Computed values

tetragonal Pb2SnCl6 (P4_2/mnm, no. 136) by r2SCAN+rVV10 -> V/N 32.4 A^3/atom
rhombohedral Cs3AsTe3 (R3m, no. 160) by r2SCAN+rVV10 -> V/N 43.7 A^3/atom
trigonal TaMo2S2Se4 (P3m1, no. 156) by r2SCAN+rVV10 -> V/N 20.2 A^3/atom
tetragonal CaCoRuSiGe (P4mm, no. 99) by r2SCAN -> V/N 16.4 A^3/atom